First-principles data

We ran vdW-DF3-opt1 on Li3P [Pm-3n] and found that its unit cell volume (Z = 2) is 105.8 Å³.

When ScAlN2 [R-3m] is calculated with DFT-PBE, the unit cell volume (hexagonal axes) is 239.5 Å³ and the number of formula units Z is 6.

We ran rVV10 on ScHCl [R-3m] and found that its unit cell volume (hexagonal axes, 18 atoms) is 279.8 Å³.

When Ca2NiAuN [P4/mmm] is calculated with DFT-r2SCAN, the unit cell volume is 89.40 Å³, the number of atoms in the cell is 5 and the volume per atom is 17.88 Å³.

When Ca10MgCd [I4/mmm] is calculated with DFT-PBEsol, the unit cell volume is 878.2 Å³ and the number of formula units Z is 2.

We ran DFT-r2SCAN on Ga2PAs [P3m1] and found that its unit cell volume is 85.89 Å³ and its number of formula units Z is 1.

We ran DFT-PBEsol on Ag2ScInBr6 [R3] and found that its unit cell volume (hexagonal axes) is 851.3 Å³, its number of formula units Z is 3 and its volume per atom is 28.38 Å³.

When TiAl [Pmma] is calculated with DFT-r2SCAN, the unit cell volume is 64.80 Å³ and the number of atoms in the cell is 4.

We ran DFT-r2SCAN on CuThNTe [P4/nmm] and found that its unit cell volume (8 atoms) is 162.6 Å³.

When W2Ta [I4/mmm] is calculated with DFT-PBEsol, the unit cell volume (6 atoms) is 97.50 Å³.

We ran DFT-PBEsol on Nb3Ni5Sb5 [C2] and found that its unit cell volume (Z = 2) is 499.5 Å³.

We ran PET-OMat-S (machine-learned potential) on CrVO3 [R3c] and found that its unit cell volume (hexagonal axes) is 316.3 Å³ and its number of atoms in the cell is 30.